{"compound": "RbH2PO4", "space_group": "P1", "method": "rev-vdW-DF2", "volume of the unit cell (Z = 1) [Å³]": 113.9}
{"compound": "ZrAgGa2", "space_group": "#123", "method": "r2SCAN+SOC", "volume of the conventional unit cell (Z = 1) [Å³]": 69.99}
{"compound": "RbF", "space_group": "#194", "method": "r2SCAN", "unit cell volume [Å³]": 89.64, "number of formula units Z": 2}
{"compound": "ScAlO3", "space_group": "#12", "method": "rigid-ion Morse (force field)", "volume of the conventional unit cell [Å³]": 218.0, "number of formula units Z": 4}
{"compound": "YAlCO", "space_group": "P63mc", "method": "r2SCAN", "unit-cell volume [Å³]": 107.0, "number of atoms in the cell": 8, "volume per atom [Å³]": 13.38}
{"compound": "NbBr4", "space_group": "#12", "method": "r2SCAN+D4", "unit cell volume (20 atoms) [Å³]": 591.6}
{"compound": "Y3InO6", "space_group": "Pc", "method": "r2SCAN", "unit cell volume (Z = 2) [Å³]": 272.3, "volume per atom [Å³]": 13.62}
{"compound": "Rb(H2SeO3)(HSeO3)", "space_group": "#19", "method": "RPBE", "cell volume V [Å³]": 848.6, "number of formula units Z": 4}
{"compound": "CuPt-ordered In0.5Ga0.5Sb", "method": "PET-OMat-S (machine-learned potential)", "unit cell volume (hexagonal axes, 12 atoms) [Å³]": 399.8}
{"compound": "Cs3ThU2Te6", "space_group": "#12", "method": "r2SCAN+rVV10", "unit cell volume (Z = 2) [Å³]": 969.4, "volume per atom [Å³]": 40.39}
{"compound": "Mg8Ga", "space_group": "#139", "method": "PBEsol", "unit cell volume [Å³]": 386.4, "number of formula units Z": 2}
{"compound": "Nd10SiO4(AsO4)9", "space_group": "#82", "method": "r2SCAN", "unit-cell volume (Z = 2) [Å³]": 1712, "volume per atom [Å³]": 14.27}
{"compound": "Sr4IrIn", "space_group": "#15", "method": "r2SCAN", "volume of the unit cell [Å³]": 844.3, "number of atoms in the cell": 24}
{"compound": "Zn2Si2SbAs3", "space_group": "#5", "method": "PBEsol", "unit cell volume [Å³]": 362.2, "number of formula units Z": 2, "volume per atom [Å³]": 22.64}
{"compound": "Ba6Pt2Au", "space_group": "#162", "method": "PBEsol", "unit cell volume [Å³]": 398.2, "number of atoms in the cell": 9}
{"compound": "Sb2Se3", "space_group": "#169", "method": "PET-OMAD-S (machine-learned potential)", "unit-cell volume (Z = 6) [Å³]": 903.2, "volume per atom [Å³]": 30.11}
{"compound": "ordered Mg0.4Cd0.6S", "space_group": "#44", "method": "r2SCAN", "unit cell volume (20 atoms) [Å³]": 485.1}
{"compound": "KNb5O13", "space_group": "#57", "method": "r2SCAN", "cell volume V (76 atoms) [Å³]": 1031}
{"compound": "Bi4Se3STe2", "space_group": "#6", "method": "SevenNet-l3i5+D3(BJ) (machine-learned potential)", "volume of the unit cell [Å³]": 297.7, "number of formula units Z": 1, "volume per atom [Å³]": 29.77}
{"compound": "La2CuGa4Al3", "space_group": "#115", "method": "r2SCAN", "cell volume V (10 atoms) [Å³]": 199.0}
{"compound": "Bi2Te3", "space_group": "#166", "method": "PBE+D3(BJ)", "unit cell volume (hexagonal axes) [Å³]": 501.3, "number of atoms in the cell": 15, "volume per atom [Å³]": 33.42}
{"compound": "LuIr2Si2", "space_group": "#129", "method": "r2SCAN", "conventional cell volume [Å³]": 162.2, "number of formula units Z": 2, "volume per atom [Å³]": 16.22}
{"compound": "Mo4Cu3", "space_group": "#69", "method": "r2SCAN", "unit cell volume (28 atoms) [Å³]": 389.6}
{"compound": "Zn11BeTi24O60", "space_group": "#44", "method": "r2SCAN", "cell volume [Å³]": 2519, "number of atoms in the cell": 192, "volume per atom [Å³]": 13.12}